formula & space group & functional & net magnetic moment [μB/formula unit] \\
\hline
MnMg2H7 & No. 111 & r2SCAN meta-GGA & 0.00 \\